First-principles data

InSc2AlSe6 (R3) by MACE-MPA-0 (machine-learned potential) => unit cell volume (hexagonal axes) 720.7 Å³, number of formula units Z 3, volume per atom 24.02 Å³
CaPbMo2O8 (I-4) by PET-MAD-S 1.6 (machine-learned potential) => cell volume V 334.9 Å³, number of atoms in the cell 24
Fe4Co3Pt (Cmmm) by MACE-MPA-0 (machine-learned potential) => volume of the conventional unit cell (16 atoms) 197.4 Å³
Ca3Ge2P4 (P21/c) by r2SCAN+rVV10 => volume of the conventional unit cell 806.8 Å³, number of atoms in the cell 36
W2Ru3IrCo2 (Pmm2) by r²SCAN => unit cell volume (Z = 1) 106.7 Å³
AlIn3Te4 (Pm-3m) by HSE06 => conventional cell volume (8 atoms) 230.4 Å³
La2NiC2 (I4/mmm) by GGA-PBEsol => cell volume V (Z = 2) 180.8 Å³
Cs2K5Au3 (Cmc21) by r2SCAN+rVV10 => cell volume 1744 Å³, number of atoms in the cell 40
MgTi3O (P4/mmm) by r²SCAN => volume of the conventional unit cell 73.60 Å³, number of formula units Z 1
BaLiBi (P63/mmc) by GGA-PBEsol => unit cell volume 194.3 Å³, number of formula units Z 2, volume per atom 32.39 Å³
CsAg3Se2 (P-3m1) by GGA-PBE => unit cell volume (6 atoms) 216.5 Å³
Zn2Hg2Se3Te (Pm) by MACE-MPA-0 (machine-learned potential) => volume of the unit cell 229.3 Å³, number of formula units Z 1, volume per atom 28.66 Å³
Tl2BaIrO6 (Pmn21) by r²SCAN => cell volume V (20 atoms) 297.6 Å³
TaCoSi (Pnma) by r²SCAN => volume of the unit cell 156.4 Å³, number of formula units Z 4
antifluorite dimagnesium plumbide by BEEF-vdW => volume of the conventional unit cell 341.9 Å³, number of formula units Z 4
Co4NiAg (Amm2) by EAM (force field) => unit-cell volume (Z = 2) 147.5 Å³
ZnHgTe2 (R3m) by r2SCAN+rVV10 => cell volume V (hexagonal axes) 375.7 Å³, number of formula units Z 3, volume per atom 31.31 Å³
Y2CuZnBi2O2 (P-4m2) by BEEF-vdW => unit cell volume 167.2 Å³, number of formula units Z 1, volume per atom 20.90 Å³
KCuHfS3 (Cmcm) by r2SCAN+rVV10 => cell volume V 499.9 Å³, number of atoms in the cell 24, volume per atom 20.83 Å³
Bi2Ga4O9 (Pbam) by GGA-PBEsol => conventional cell volume (30 atoms) 390.6 Å³
BaYAgSe3 (Cmcm) by HSE06 => unit cell volume 652.4 Å³, number of atoms in the cell 24
NbMoIr2Si2 (Pmc21) by SevenNet-l3i5 (machine-learned potential) => unit cell volume 177.7 Å³, number of formula units Z 2
RbBiO2 (C2/c) by GGA-PBE => unit cell volume 366.6 Å³, number of formula units Z 4
Pb3Cu2In2 (P2/m) by GGA-PBEsol => unit cell volume 162.9 Å³, number of atoms in the cell 7, volume per atom 23.27 Å³